compound & space group & method & reflectance (450 nm) [%] & reflectance (550 nm) [%] & reflectance (633 nm) [%] & reflectance (650 nm) [%] \\
\hline
orthorhombic TaNiSe$_{3}$ & Ama2 & r²SCAN+rVV10 & 35 & 37 & 39 & 39 \\
tetragonal MgMnCo$_{2}$C & P4/mmm & r2SCAN & 42 & 47 & 49 & 48 \\
HfZrRh6 & P4/mmm & r2SCAN & 57 & 45 & 67 & 68 \\
tetragonal Pu$_{5}$Si$_{3}$ & I4/mcm & r2SCAN & 49 & 50 & 50 & 50 \\
HfNiAu & I4mm & r2SCAN & 46 & 46 & 43 & 42 \\
CoPtSe4 & C2/m & r²SCAN+rVV10 & 54 & 50 & 46 & 46 \\
rhombohedral Sc$_{2}$Ru$_{3}$Zn & R$\bar{3}$m & r2SCAN & 61 & 61 & 64 & 64 \\
La6Mg23As & Fm-3m & r2SCAN & 59 & 68 & 70 & 70 \\
monoclinic BaRhIn & C2/m & r2SCAN & 47 & 51 & 56 & 55 \\
orthorhombic LaMgIrIn$_{3}$ & Pmma & r2SCAN & 51 & 60 & 58 & 58 \\
orthorhombic BaPtIn$_{4}$ & Pmma & r2SCAN & 62 & 63 & 62 & 62 \\
cubic ScMgIr$_{4}$ & F$\bar{4}$3m & r2SCAN & 68 & 73 & 67 & 65 \\
hexagonal Y$_{3}$NiZn$_{3}$Ge$_{2}$ & P$\bar{6}$2m & r2SCAN & 47 & 54 & 49 & 49 \\
tetragonal Sc$_{5}$ZrRu$_{4}$ & P4/mmm & r2SCAN & 41 & 45 & 42 & 42 \\
Pd4AuZn5 & P4/mmm & r2SCAN & 47 & 58 & 71 & 73 \\
tetragonal TiFeZn & I4mm & r2SCAN & 52 & 50 & 51 & 51 \\